Calculated properties

a (10-10)-oriented In3NiRh2Y3 surface in P-62m (19.3 Å thick film) was studied in r2SCAN, where its surface energy equals 1.43 J m⁻².
Within r2SCAN, IrTh in Cmcm is found to have a 6d orbital population per Th atom (occupied states) of 2.7, a centre of gravity of the occupied Th 6d states with respect to the Fermi energy of -2.93 eV, a 5f orbital population per Th atom (occupied states) of 0.6, a centre of gravity of the occupied Th 5f states with respect to the Fermi energy of -2.20 eV, a 5d orbital population per Ir atom (occupied states) of 7.9 and a centre of gravity of the occupied Ir 5d states with respect to the Fermi energy of -2.85 eV.
Within r2SCAN, Cu3MnS4 in I-42m is found to have an electronic DOS at the Fermi energy of 0.46 per eV per atom.
As2BeRb4 in R-3m was studied in PBEsol (remark: doubtful), where its direction-averaged optical dielectric constant equals 4.788 and its n_∞ (orientational average) equals 2.188.
Pd3RhTe6 in R3 was studied in AM05, where its N(E) within ~0.4 eV of E_F equals 0.546 states/eV per atom.
Within r2SCAN+U, C2CrFeLi6O14P2 in Pm is found to have a spin-spiral energy gain over the lowest collinear state of 0.0 meV per magnetic atom, a spin-spiral turn angle between the closest neighbors that turn, measured from collinear alignment of 0.00 ° and a magnitude of the spin-spiral wave vector q of 0 ° per nm.
AgCl8K2Np in P2/m was studied in r2SCAN+rVV10, where its energy above the convex hull equals 79 meV per atom, its E_coh per atom equals 3.50 eV per atom, its theoretical density equals 3.26 g/cc and its formation energy per atom including spin-orbit coupling equals -1.795 eV per atom.
Within r2SCAN+rVV10, Ba3PtSe2 in Immm is found to have a mean on-site force constant Φ_ii of Ba of 64 N/m, a mean on-site force constant Φ_ii of Pt of 39 N/m and a mean on-site force constant Φ_ii of Se of 62 N/m.
Ca4Hg3Sb in I4/mmm was studied in r2SCAN, where its absolute value of eQV_zz/h at the antimony nucleus equals 56.8 MHz and its highest-frequency Sb NQR line equals 17.0 MHz.
Within r2SCAN+rVV10, AsBa4I2Se in P2/m is found to have a DOS at the Fermi level (SOC included) of 0.32 per eV per atom.
Within r2SCAN, Al2Ge4Y3 in C2/m is found to have a resistivity–mean free path product along the worst axis of 37.4 ×10⁻¹⁶ Ω m².
Within r2SCAN, MnO6ReSr2 in P2_1/c is found to have a formation energy per atom of -2.50 eV per atom.